Computed values

1. corundum (aluminum(III) oxide), C–Ti defect pair (C$_\text{Al}$–Ti$_\text{Al}$): PBE0 (remark: C_Al–Ti_Al(-1) has rearranged away from the named sites; C_Al–Ti_Al(-3) has rearranged away from the named sites) (-/3-) charge transition level above the VBM 6.37 eV
2. Mg$_4$Sb$_2$O$_9$ [No. 165], O-site vacancy, 6f site at (0.29, 0, 0.25): hybrid DFT (HSE06) (2+/+) charge transition level above the VBM 2.85 eV, (2+/+) charge transition level below the CBM 1.98 eV, (+/0) charge transition level above the VBM 3.09 eV, (+/0) charge transition level below the CBM 1.74 eV, (0/-) charge transition level above the VBM 4.72 eV, (0/-) charge transition level below the CBM 0.10 eV
3. Bi2GeO5 [Cmc21], Bi on Ge's site: r²SCAN with HSE06 band edges (0/-) charge transition level above the VBM 1.26 eV, (0/-) charge transition level below the CBM 2.50 eV
4. amorphous gallium-oxygen (40 at.% Ga and 60 at.% O), Fe substituting for Ga, ⟨…⟩ over sites: hybrid DFT (HSE06) (remark: this method failed its lab check; a learned potential made the glass; only 1 of 6 sites gave a value) (-/2-) charge transition level above the VBM 4.98 eV, (-/2-) charge transition level below the CBM -1.12 eV